{"formula": "Cs2PbO2", "sg": "P-1", "xc": "HSE06", "calculated minimum direct band gap [eV]": 2.70}
{"formula": "tetragonal PtPb4", "sg": "#125", "case": "(100) surface plane, thickness t = 13.4 Å", "xc": "r2SCAN", "near-Fermi-level density of states (DOS, window half-width ≈ 0.2 eV) [states/eV per atom]": 0.501}
{"formula": "rhombohedral sodium cyanate", "sg": "#160", "xc": "HSE06", "calculated minimum direct band gap [eV]": 6.10}
{"formula": "P2NH2S3", "sg": "P1", "xc": "r²SCAN+D4", "crystal density [g/cm3]": 1.91}
{"formula": "hexagonal Th4U3Tc3", "sg": "#186", "xc": "r2SCAN", "remark": "the magnetic order is undecided", "maximum magnetic moment on an individual atom [Bohr magnetons]": 1.52, "saturation magnetisation μ_0M_s [T]": 0.00, "magnitude of the spin polarization at the Fermi level [%]": 0.0, "lowest energy among non-FM spin configurations, referenced to FM [meV per magnetic atom]": -1}
{"formula": "hexagonal AgLiO", "sg": "#194", "xc": "PBE", "minimum optical phonon frequency ω_min at the Γ point (imaginary modes negative) [cm^-1]": -60.83}
{"formula": "tetragonal KZn2Sb2", "sg": "#139", "xc": "r²SCAN+rVV10", "crystal density [g/cm3]": 5.08, "crystal binding energy relative to isolated atoms [eV per atom]": 2.29, "DOS(EF) [per eV per atom]": 0.20}
{"formula": "hexagonal LuPdPb", "sg": "#186", "xc": "r2SCAN", "crystal density [g/cm3]": 12.04, "energy above the lowest-energy combination of other phases [meV per atom]": 53, "crystal binding energy relative to isolated atoms [eV per atom]": 4.43, "DOS(EF) [per eV per atom]": 0.67}
{"formula": "Ag2ScInF12", "sg": "P-1", "xc": "r²SCAN+rVV10", "net magnetic moment μ [μ_B/atom]": 0.0}
{"formula": "trigonal Cr3SeI7", "sg": "#156", "xc": "r²SCAN+rVV10", "cell volume per atom [Å^3/atom]": 31}
{"formula": "orthorhombic vanadium oxymonochloride", "sg": "#59", "xc": "PBE", "formation energy [eV per atom]": -1.8, "experimental value": "formation enthalpy -602.5 kJ/mol (298 K)"}
{"formula": "rhombohedral ScSbSi2Te6", "sg": "#146", "xc": "optB86b-vdW", "net magnetic moment μ [μ_B/atom]": 0.0}
{"formula": "hexagonal WRhB3", "sg": "#186", "xc": "r2SCAN", "cell volume per atom [Å^3/atom]": 10}
{"formula": "monoclinic WB2O6", "sg": "#8", "xc": "r2SCAN", "crystal density [g/cm3]": 3.72, "energy above the lowest-energy combination of other phases [meV per atom]": 46, "crystal binding energy relative to isolated atoms [eV per atom]": 6.55}
{"formula": "zinc-blende ZnS", "sg": "F-43m", "case": "at 12 GPa", "xc": "PBEsol", "directional harmonic mean hole mass ⟨1/mh*⟩⁻¹ [m₀]": 0.363, "VRH shear modulus G [GPa]": 30.81, "isotropic Young's modulus in the Voigt–Reuss–Hill (VRH) scheme [GPa]": 85.66, "second-order elastic constant C11 [GPa]": 152.9, "second-order elastic constant C12 [GPa]": 118.7, "experimental value": "ZnS (F-43m) at ambient pressure: Young's modulus 74.5 GPa (Cleartran); ZnS (zinc blende, F-43m) at ambient pressure: C12 62.7 GPa; ZnS (zincblende, F-43m) at ambient pressure: hole mass 0.59 m_e (300 K), C11 101 GPa (single crystal, 298 K); ZnS (β, F-43m) at ambient pressure: shear modulus 31.8 GPa (polycrystal)"}
{"formula": "TiO", "sg": "P-62m", "xc": "PBEsol", "electrical resistivity at 300 K [micro-ohm cm]": 24, "experimental value": "TiO (B1, Fm-3m): resistivity 285 μΩ cm (298 K)"}
{"formula": "tetragonal Pd5CdSe", "sg": "#123", "xc": "PBE", "near-Fermi-level density of states (DOS, window half-width ≈ 0.2 eV) [states/eV per atom]": 0.280}
{"formula": "Li2PbZrF8", "sg": "I-4", "xc": "r2SCAN", "net magnetic moment μ [μ_B/atom]": 0.0}
{"formula": "rock-salt LiCl", "sg": "Fm-3m", "case": "+2.4% biaxial strain in the (001) plane", "xc": "PBEsol", "minimum optical phonon frequency ω_min at the Γ point (imaginary modes negative) [cm^-1]": 152.9}
{"formula": "rhombohedral NaVN2", "sg": "#166", "xc": "r2SCAN", "crystal density [g/cm3]": 4.16, "crystal binding energy relative to isolated atoms [eV per atom]": 4.57}
{"formula": "monoclinic LaBeZnH7", "sg": "#8", "xc": "r²SCANh", "formation energy [eV per atom]": -0.3}
{"formula": "hexagonal niobium(II) sulfide", "sg": "#187", "xc": "r2SCAN", "formation energy [eV per atom]": -1.1}
{"formula": "rhombohedral Cu2GaRhO4", "sg": "#166", "case": "temperature: 300, mass of: Ga, mass: 102.9", "xc": "Boltzmann equation in r²SCAN, with Ga's mass set to 102.9", "relative coherence contribution to the lattice thermal conductivity at 300 K (BTE, r2SCAN, one element's mass changed) [%]": 1, "four-phonon contribution to the total scattering rate of heat-carrying phonons at 300 K with one element's mass modified (BTE, r2SCAN) [%]": 14, "Λ50 at 300 K (phonon BTE, r2SCAN, mass of one element changed) [nm]": 127.3}
{"formula": "cubic MgMn", "sg": "#221", "xc": "r2SCAN", "cell volume per atom [Å^3/atom]": 18}
{"formula": "tetragonal CsIr2P2", "sg": "#139", "xc": "r2SCAN", "electrical resistivity due to phonon scattering at 300 K in the direction of highest conductivity, calculated with r²SCAN [micro-ohm cm]": 15.17, "ratio of the largest to the smallest principal resistivity calculated with r2SCAN": 8.59, "r2SCAN electron-phonon resistivity at 77 K in the Ziman approximation [micro-ohm cm]": 2.96, "r2SCAN phonon-limited TCR at 300 K [% per K]": 0.39, "Drude momentum relaxation time at T = 300 K calculated with r²SCAN [fs]": 19.5, "unscreened plasma frequency ωp from the r²SCAN functional [eV]": 3.42}
{"formula": "hexagonal Ni3Si2", "sg": "#187", "xc": "PBEsol", "cell volume per atom [Å^3/atom]": 12}
{"formula": "trigonal ScInGaN3", "sg": "#156", "xc": "LAK", "calculated band gap Eg [eV]": 2.4}
{"formula": "EuRuIrAs2", "sg": "P4/nmm", "xc": "r2SCAN", "cell volume per atom [Å^3/atom]": 19}
{"formula": "cubic cesium hexaiodotitanate", "sg": "#225", "case": "species: I, start: crystal", "xc": "r2SCAN", "ΔE_rxn for decomposition yielding solid iodine [eV per I atom]": 0.68, "first-stage gravimetric iodine release capacity [%]": 11.8}
{"formula": "CaZn2As2", "sg": "P-3m1", "xc": "PET-OMAD-S+D3(BJ) (machine-learned potential)", "lattice thermal conductivity at 300 K, averaged over x, y and z [W/m·K]": 5.303, "κL (⊥ c, 300 K) [W/m·K]": 5.918, "c-axis component of the lattice thermal conductivity tensor at 300 K [W/m·K]": 4.072, "Tr(κL)/3 at 300 K with zero isotopic mass variance [W/m·K]": 5.360}
{"formula": "triclinic CsInSn2Te6", "sg": "#1", "xc": "PBEsol", "formation energy [eV per atom]": -0.3}
{"formula": "K3RhH4F10", "sg": "P-1", "xc": "r²SCAN+rVV10", "crystal density [g/cm3]": 2.80, "crystal binding energy relative to isolated atoms [eV per atom]": 3.71}